SrCuF₄ (space group I4/mcm)
functional: HSE06 hybrid DFT
M_tot per f.u.: 0.00 Bohr magnetons

Y₃IrO (space group Cmcm)
functional: vdW-DF-cx
total spin moment: 0.00 μB per formula unit

Pb16Ti15WO48 (space group Fm-3m)
functional: r2SCANh
magnetic moment per formula unit: 0.00 μB

MoS4 (space group Cccm)
functional: r2SCAN+rVV10
net moment per formula unit: 0.00 μB